Calculated properties

GaAlPN [Pmm2, #25] was studied in PBEsol, where its bulk modulus equals 121 GPa.